Calculated properties

r²SCAN predicts that Co1 Mo2 W2 (No. 1) has an average volume per atom of 15.1 Å^3/atom. HSE predicts that SnGeSi4 (P3m1) (+1.6% uniaxial strain along [0001]) has an average volume per atom of 23.0 Å^3/atom.